Simulation summary

crystal  symmetry  functional  phonon contribution to the entropy (T = 50 K) [J/(mol K)]  phonon contribution to the entropy (T = 100 K) [J/(mol K)]  phonon contribution to the entropy (T = 200 K) [J/(mol K)]  phonon contribution to the entropy (T = 298 K) [J/(mol K)]  phonon contribution to the entropy (T = 600 K) [J/(mol K)]  phonon contribution to the entropy (T = 1000 K) [J/(mol K)]
KBe2(BO3)F2  R32  r2SCAN  14.4  45.0  102.6  151.2  267.3  369.9